Computed values

According to r²SCAN, Ca2InS4 (P-1) has a bulk modulus B0 of 39 GPa.
At the r²SCAN level, ordered NbSe0.5S0.5 (P-6m2) shows a bulk modulus B0 of 171 GPa.
At the r²SCAN level, Ga8SbAs7 (F-43m) shows a bulk modulus B0 of 69 GPa.
According to PET-MAD-S 1.6+D3(BJ) (machine-learned potential), GaVO4 (I41/amd) has a bulk modulus B0 of 198 GPa.
According to r²SCAN, W3Al (Pm-3n) has a bulk modulus B0 of 268 GPa.
At the PBEsol level, ordered CoNiGe0.5Si0.5 (P4mm) shows a bulk modulus B0 of 205 GPa.
According to r²SCAN, Zr9O2N4 (P-3c1) has a bulk modulus B0 of 199 GPa.
According to r²SCAN, Zr3MnRh2 (P4/mmm) has a bulk modulus B0 of 131 GPa.
According to r2SCAN+rVV10, Ag2MgP2S6 (C2/c) has a bulk modulus B0 of 41 GPa.
According to r²SCAN, BaGa2(P2O7)2 (P-1) has a bulk modulus B0 of 66 GPa.
At the r²SCAN level, Mn3PtSb2 (P-4m2) shows a bulk modulus B0 of 82 GPa.
According to r2SCAN+rVV10, MgCd2Sb2 (P42/nmc) has a bulk modulus B0 of 42 GPa.
According to PBEsol, LuTaC2 (R-3m) has a bulk modulus B0 of 236 GPa.
At the r²SCAN level, Co2GeS4 (I-4) shows a bulk modulus B0 of 50 GPa.
At the r²SCAN level, Y8P4Se3 (C2/m) shows a bulk modulus B0 of 80 GPa.
At the r²SCAN level, RuPt2Au (R-3m) shows a bulk modulus B0 of 240 GPa.
According to r2SCAN+rVV10, Cu4ZrTe4 (I-42m) has a bulk modulus B0 of 60 GPa.
According to r2SCAN+rVV10, ordered Hg0.75Cd0.25Se (I-42m) has a bulk modulus B0 of 51 GPa.
At the r²SCAN level, CaLa2Mg6 (P6/mmm) shows a bulk modulus B0 of 32 GPa.
At the r²SCAN level, ErSi (Pnma) shows a bulk modulus B0 of 100 GPa.
As measured, Cd (P63/mmc) has a bulk modulus of 46.7 GPa (hcp). According to PBEsol, Reuss's bound, as under hydrostatic pressure, hcp Cd (P63/mmc) has a bulk modulus B0 of 53 GPa.
At the PET-OMat-S (machine-learned potential) level, TiAu3 (Pmmn) shows a bulk modulus B0 of 145 GPa.
At the r2SCAN+U level, Ca2CoAlO5 (P1) shows a bulk modulus B0 of 139 GPa.
According to PBEsol, Ca2CuNiIn4 (Amm2) has a bulk modulus B0 of 63 GPa.
At the MACE-MPA-0 (machine-learned potential) level, Sc2CoNiO6 (P21/c) shows a bulk modulus B0 of 164 GPa.
At the r²SCAN level, Sr3PdIn3Sn2 (P-62m) shows a bulk modulus B0 of 45 GPa.
At the MACE-MPA-0+D3(BJ) (machine-learned potential) level, In4Se3S (Pm) shows a bulk modulus B0 of 30 GPa.
At the SevenNet-l3i5 (machine-learned potential) level, Ca3Al2GaSi2NbO14 (C2) shows a bulk modulus B0 of 99 GPa.
At the r²SCAN level, Ca3Y3MnS8 (R-3m) shows a bulk modulus B0 of 68 GPa.
According to PBEsol, Fe4ZnSi3 (Im-3m) has a bulk modulus B0 of 250 GPa.
At the r²SCAN level, ZrTi2Ni2Pd2As4 (Pm) shows a bulk modulus B0 of 141 GPa.
According to r²SCAN, Y2PtAl6Ge4 (R-3m) has a bulk modulus B0 of 89 GPa.